With PBEsol, we obtain for MgCu2-type LaAl2 a DOS near EF (about ±0.2 eV) of 0.641 states/eV per atom, a direction-averaged Drude plasma frequency of 3.726 eV and a mean ρ0 × λ over crystal directions of 15.72 10⁻¹⁶ Ω m².
Calculations on delta-Al3Ni2 (P-3m1) with PBE yield a DOS near EF (about ±0.2 eV) of 0.269 states/eV per atom.